RuOsZr8 (P-1)
functional: DFT (r2SCAN)
volume of the unit cell (10 atoms): 207.7 Å³

MoB-type tungsten monoboride
functional: DFT (r2SCAN)
cell volume V (Z = 8): 165.9 Å³